First-principles data

With hybrid DFT (HSE06), we obtain for the (101) surface of MgZnSe2 (space group I-42d) (ending in half a plane of Se over Mg, from the bulk band edges) an E_vac − E_CBM of 3.55 eV.

With hybrid DFT (HSE06), we obtain for the (111) surface of Y₂CuO₄ (yttrium copper oxide) (space group Cmce) (terminated by 2 O, with 2 Y beneath, from the bulk band edges) an E_vac − E_CBM of 3.35 eV.